Computed values

formula	symmetry	theory	result
LaMnFeSi2	I-4m2	r2SCAN	cell volume (10 atoms) 179.4 Å³
HfPbO3	I4/m, tetragonal	PBE	unit cell volume (40 atoms) 704.3 Å³
Ag2CuC3N3S3	Cm, monoclinic	LDA	volume of the unit cell (Z = 2) 454.7 Å³
GaCdCuS3	Cm, monoclinic	HSE06	volume of the unit cell 251.7 Å³; number of formula units Z 2